Calculated properties

Crystal; Space group; Case; Method; Result
cubic Al₃As₄Ga; P4̄3m, #215; T = 600 K; r²SCAN; "lattice contribution to the thermal conductivity 21 W/(m K); lattice thermal conductivity without isotope scattering 21 W/(m K); κ_L at 100 nm grain size 9.6 W/(m K); phonon thermal diffusivity 12 mm²/s; constant-volume heat capacity 1.76 MJ/(m³ K); anharmonic phonon line width in % of frequency (heat-capacity-weighted average) 0.81"
rhombohedral CrMn₂O₆Ta; R3, #146; T = 300 K; r2SCAN+U; "phonon thermal conductivity along the a axis 6.0 W/(m K); lattice thermal conductivity κ_l in the b direction 6.0 W/(m K); c-axis lattice thermal conductivity 6.1 W/(m K)"
monoclinic B₄BiMn₃O₁₂; C2, #5; T = 300 K; r2SCAN+U; "phonon thermal conductivity along the a axis 4.7 W/(m K); lattice thermal conductivity κ_l in the b direction 5.2 W/(m K); c-axis lattice thermal conductivity 3.0 W/(m K)"
Mg3SbN; Pm-3m; at 600 K; r²SCAN; "lattice contribution to the thermal conductivity 4.2 W/(m K); lattice thermal conductivity without isotope scattering 4.2 W/(m K); κ_L at 100 nm grain size 3.4 W/(m K); phonon thermal diffusivity 1.7 mm²/s; constant-volume heat capacity 2.43 MJ/(m³ K); anharmonic phonon line width in % of frequency (heat-capacity-weighted average) 3.6"
Na3LiPb2O6; C2/m; at 300 K; r²SCAN; "phonon thermal conductivity along the a axis 2.6 W/(m K); lattice thermal conductivity κ_l in the b direction 2.5 W/(m K); c-axis lattice thermal conductivity 2.1 W/(m K)"
tetragonal Ag₂CdGeTe₄; I4̄, #82; T = 300 K; r2SCAN+rVV10; "lattice contribution to the thermal conductivity 0.84 W/(m K); lattice thermal conductivity without isotope scattering 0.84 W/(m K); κ_L at 100 nm grain size 0.60 W/(m K); phonon thermal diffusivity 0.66 mm²/s; constant-volume heat capacity 1.27 MJ/(m³ K); anharmonic phonon line width in % of frequency (heat-capacity-weighted average) 5.4"
ZnInGaTe4; I-4; at 600 K; r2SCAN+rVV10; "phonon thermal conductivity along the a axis 1.9 W/(m K); lattice thermal conductivity κ_l in the b direction 1.9 W/(m K); c-axis lattice thermal conductivity 2.2 W/(m K)"
monoclinic AlCuFeO₄; P2₁, #4; T = 600 K; r2SCAN+U; "phonon thermal conductivity along the a axis 4.4 W/(m K); lattice thermal conductivity κ_l in the b direction 3.7 W/(m K); c-axis lattice thermal conductivity 3.3 W/(m K)"